Sc₂RuCu₂ [I4/mmm]; DFT (r2SCAN); formation energy per atom -0.43 eV/atom
PtPdAl₂ [Fm-3m]; vdW-DF-cx; formation energy per atom -0.91 eV/atom
Y₂ZrN₃ [I4/mmm]; DFT (r2SCAN); formation energy per atom -1.94 eV/atom
MgSrCu₂ [P6₃/mmc]; DFT (r2SCAN); formation energy per atom -0.06 eV/atom
Ca₂ScTaO₆ [Fm-3m]; DFT (r2SCAN); formation energy per atom -3.39 eV/atom
Ta₃CrW₂C₃ [P3m1]; BEEF-vdW; formation energy per atom -0.33 eV/atom
NiCo₂SiGe [P-6m2]; DFT (r2SCAN); formation energy per atom -0.14 eV/atom
InAl₂F₇ [Pmc2₁]; DFT (r2SCAN); formation energy per atom -3.46 eV/atom
HfZr₃N [Pmn2₁]; DFT (r2SCAN); formation energy per atom -0.82 eV/atom
Na₁₀Co₄O₉ [P-1]; r2SCAN+U; formation energy per atom -1.42 eV/atom
Ba₃MoN₃ [P6₃/m]; DFT (r2SCAN); formation energy per atom -0.91 eV/atom
ScIrZn [P-62m]; DFT (r2SCAN); formation energy per atom -0.72 eV/atom